Computed values

orthorhombic Ca3Cu2Al3 in Pnma, orthorhombic
functional: r²SCAN
atomic volume: 22.1 Å^3/atom

orthorhombic ordered Nb3In0.25Ga0.75 in Pmmm, orthorhombic
functional: r²SCAN
atomic volume: 17.6 Å^3/atom

CoSb2-type IrN2, uniaxial strain ε = +0.75% along [100]
functional: B3LYP+SOC
atomic volume: 9.4 Å^3/atom

rhombohedral ordered Sn0.25Si0.75 in R-3m, rhombohedral, biaxial ε∥ = +3%, (0001) plane
functional: CHGNet 0.3.0 (machine-learned potential)
atomic volume: 24.5 Å^3/atom

monoclinic TlWBr3Cl3 in Cm, monoclinic
functional: r2SCAN+U+rVV10
atomic volume: 31.1 Å^3/atom

orthorhombic Y2Ni2Sn in Immm, orthorhombic
functional: r²SCAN
atomic volume: 19.8 Å^3/atom

orthorhombic Sr2NiZnGa2 in Ibam, orthorhombic
functional: r²SCAN
atomic volume: 23.5 Å^3/atom

tetragonal Mg4ZnGa in P4/mmm, tetragonal
functional: r²SCAN
atomic volume: 19.5 Å^3/atom

RbSc5Te7Se in Cm
functional: PET-OMat-S (machine-learned potential)
atomic volume: 31.5 Å^3/atom

orthorhombic Pt10CuNi in Imm2, orthorhombic
functional: PBEsol
atomic volume: 14.5 Å^3/atom

GaInS3 in Cmc21
functional: MACE-MPA-0+D3(BJ) (machine-learned potential)
atomic volume: 22.0 Å^3/atom

tetragonal MoFeIr2 in P4/mmm, tetragonal, uniaxial strain ε = -2.4% along [001]
functional: MACE-MPA-0 (machine-learned potential)
atomic volume: 13.8 Å^3/atom

tetragonal La2Rh5C3 in P4/mbm, tetragonal
functional: r²SCAN
atomic volume: 15.9 Å^3/atom

trigonal Ni2PdSn2 in P3m1, trigonal
functional: r²SCAN
atomic volume: 16.3 Å^3/atom

LaAgTe in P4/nmm
functional: HSE06
atomic volume: 29.8 Å^3/atom

LuScCu2O2Se2 in P4mm
functional: PBEsol+U+D3(BJ)-ATM
atomic volume: 14.5 Å^3/atom